formula; space group; theory; cell volume (12 atoms) [Å³]
orthorhombic Sr2Au2AsBi; Amm2; GGA-PBEsol; 320.5